r²SCAN gives PbFCl-type NdSF an electron DOS mass mde of 0.44 m_0, an effective density of states in the conduction band at room temperature of 7.4e+18 per cm³, a splitting between the lowest and second-lowest conduction bands of 1.65 eV, an effective mass (holes) of 0.66 m_0, a density of states effective mass of holes of 1.9 m_0 and a VB effective density of states at room temperature of 6.8e+19 per cm³.
r²SCAN gives tetragonal Cu15Al4Sn (P4/mmm) a D(EF) of 0.26 per eV per atom.